Within r²SCAN and r²SCAN+rVV10, tetragonal strontium hydride iodide (P4/nmm) is found to have a maximum polar-mode LO frequency ω_LO of 1001 cm⁻¹.